Computed values

Ca3Pb2O7 [Cmc21]
functional: r2SCAN
total magnetic moment: 0.00 μB per formula unit

Ca2BN2(N3) [C2/m]
functional: r2SCAN
total magnetic moment: 0.00 μB per formula unit

SrBi$_{3}$O$_{7}$ [Pnma, No. 62]
functional: r2SCAN
remark: the magnetic order is undecided
net magnetic moment: 0.27 μB per formula unit

TaSb$_{3}$O$_{8}$ [P-1, No. 2]
functional: r²SCAN+rVV10
total magnetic moment: 0.00 μB/formula unit

Pd$_{5}$Cu$_{2}$Al [Pbam, No. 55]
functional: r2SCAN
net moment per formula unit: 0.00 μB

KNa2P3O9 [P-1]
functional: r2SCAN
magnetic moment per formula unit: 0.00 μB

Lu2GeO5 [Pnnm]
functional: r²SCANh
net moment per formula unit: 0.00 μB

K$_{8}$Na$_{3}$GaAl$_{4}$F$_{24}$ [Pm-3m, No. 221]
functional: r2SCAN
total magnetic moment: 0.00 μB per formula unit

Cd$_{3}$Cu$_{5}$O$_{8}$ [Imm2, No. 44]
functional: LDA
net magnetic moment: 0.00 μB/formula unit

GeCN$_{3}$H$_{6}$I$_{3}$ [P2$_{1}$/c, No. 14]
functional: r²SCAN+rVV10
net magnetic moment: 0.00 μB/formula unit

CeCoSi [Pnma, No. 62]
functional: r2SCAN
remark: the magnetic order is undecided
net moment per formula unit: 0.80 μB

SrLaFe$_{2}$O$_{5}$ [P4/mmm, No. 123]
functional: PBEsol+SOC
remark: another spin order may be lower
total magnetic moment: 7.51 μB per formula unit

rhodium orthovanadate [Cmcm, No. 63]
functional: HSE06
total magnetic moment per formula unit: 0.00 μ_B

BiAsSe$_{3}$ [Pnma, No. 62]
functional: rev-vdW-DF2
magnetic moment per formula unit: 0.00 μB

Sn2Au2Ce [I4/mmm]
functional: r2SCAN
remark: doubtful; another spin order may be lower
magnetic moment: 1.22 μB/formula unit

NbAgCo$_{4}$ [F-43m, No. 216]
functional: WC
remark: doubtful
magnetic moment: 2.83 μB/formula unit